Simulation summary

| crystal | method | remark | static dielectric constant |
|---|---|---|---|
| a-Ti0.51Al0.26Nb0.18Zr0.05O1.96 | r2SCAN meta-GGA | a learned potential made the glass | 19.666 |
| amorphous aluminum silicon oxynitride (Si/(Al+Si) = 0.5, N/(N+O) = 0.38) | r2SCAN meta-GGA | a learned potential made the glass | 7.491 |
| amorphous silicon-nitrogen-hydrogen (69 at.% Si, 8 at.% N and 23 at.% H, 2.060 g/cc) | r2SCAN meta-GGA | a learned potential made the glass | 13.010 |
| amorphous boron aluminum silicon oxynitride (Al/(B+Al+Si) = 0.28, Si/(B+Al+Si) = 0.26, N/(N+O) = 0.5) | r2SCAN meta-GGA | a learned potential made the glass | 6.560 |
| amorphous Te₃₅Si₃₃Ge₃₂ | r2SCAN meta-GGA | a learned potential made the glass | 18.5 |
| amorphous hafnium zirconium scandium oxynitride (Zr/(Hf+Zr+Sc) = 0.3, Sc/(Hf+Zr+Sc) = 0.09, N/(N+O) = 0.18) | r2SCAN meta-GGA | a learned potential made the glass | 22.422 |
| a-Ge0.4Te0.39S0.21 | r2SCAN meta-GGA | a learned potential made the glass | 21.509 |
| a-B0.64Al0.2Mg0.16O1.42 | r2SCAN meta-GGA | a learned potential made the glass | 4.990 |